With DFT-r2SCAN, we obtain for BaYAu2 [P4/mmm] a bandgap calculated with spin–orbit coupling (SOC) of 0.00 eV.